Simulation summary

## RhIn₃ (Pnma)
r²SCAN results
average Bader charge of Rh: -0.97 e
average Bader charge of In: 0.32 e

## melt-quenched amorphous O-In-Ga-Zn (14.3 at.% In, 14.3 at.% Ga and 14.3 at.% Zn, balance O), interstitial C (C_i), averaged over sites, E_F = E_VBM, μ_C = E(graphite) per atom
r²SCAN results
remark: the same calculation in HSE06 failed its lab check; a learned potential made the glass; only 2 of 6 sites gave a value
E_f (q = +3): -1.95 eV
E_f (q = +1): 1.31 eV

## ZnW₂O₆ (Cc)
r2SCAN+U and PBEsol+U results
ε(0): 32.1

## Ba₈PN₃Br₄ (R3̄m)
r2SCAN+rVV10 results
formation enthalpy: -1.54 eV/atom

## HfAs2 (Pnma)
r²SCAN results
remark: metallic, and in good metals electrons carry most of the heat
Pugh ratio (K/G): 1.51
P-wave velocity V_P: 4.86 km s⁻¹
v_t: 2.88 km s⁻¹
average speed of sound: 3.19 km s⁻¹
Debye temperature θ_D: 358 K
minimum lattice thermal conductivity: 0.84 W m⁻¹ K⁻¹

## YAuPb (P63/mmc)
r²SCAN results
formation enthalpy: -0.63 eV/atom

## PdPt₃In₂Te₆ (P3̄m1)
r2SCAN+rVV10 results
In NQCC (absolute value): 57.5 MHz
frequency of the uppermost In NQR line: 9.58 MHz
electric field gradient V_zz at Te: 9.97 ×10²¹ V/m²
EFG asymmetry parameter η at the Te site: 0.52

## Na₂LiP (P6₃/mmc)
r²SCAN results
m_h* (ab plane): 0.81 mₑ
m_h* along c: 27 mₑ

## Zr3GeTe3 (I4132)
r2SCAN+rVV10 results
compression modulus: 69 GPa

## Cu₃RhO₆ (R3)
r²SCAN results
electron DOS mass m_de: 5.7 mₑ
effective density of states in the conduction band at room temperature: 3.4e+20 cm^-3
energy separation to the next conduction band of the same spin: 0.22 eV
exchange splitting between the conduction band minima of the two spin channels: 0.20 eV
effective mass (holes): 1.8 mₑ
density of states effective mass of holes: 4.0 mₑ

## FePS (Pmn2₁)
r²SCAN results
compression modulus: 148 GPa

## Cs2KV2F7 (I4/mmm)
r2SCAN+U results
cell volume per atom: 17.0 A^3/atom